Calculated properties

Calculations on CsPbTlCl6 [P312] with DFT (PBEsol) yield a calculated min. direct gap of 2.189 eV.
Calculations on Ag-site In in AgGa2Se4 [P-42m, No. 111] (1/4 substitution) with SevenNet-l3i5 (machine-learned potential) yield a substitution energy of -2.1 eV.